Computed values

Within r2SCAN, orthorhombic MoW2Si6 (C222) is found to have a lowest zone-centre optic mode frequency (negative when imaginary) of 162.0 cm^-1, a linear CTE α_avg (300 K) of 6.843 ppm/K, a heat-capacity-weighted average of the mode Grüneisen parameters at 300 K of 1.807, an isobaric heat capacity at 300 K of 192.87 J/(mol K) and an entropy S at T = 298.15 K of 189.45 J/(mol K).